DFT results

Task: estimate the r²SCAN result for Zr₅Ge₂Si (No. 63).
Answer: volumetric mass density 6.64 g/cc, decomposition energy (negative if stable) 6 meV/atom, cohesive energy (E_coh) 5.98 eV atom⁻¹ and density of states at the Fermi energy 0.41 per eV per atom

Q: What does r²SCAN give for Sr₆Si₂NH (No. 12)?
A: The electron density-of-states effective mass is 0.37 mₑ, the lightest principal electron mass is 0.24 mₑ, the m*_e along the heaviest axis is 0.45 mₑ, the vertical energy gap from the conduction band edge to the next band up is 0.05 eV, the density of states effective mass of holes m_dh is 0.43 mₑ and the lowest hole effective mass in any crystal direction is 0.27 mₑ.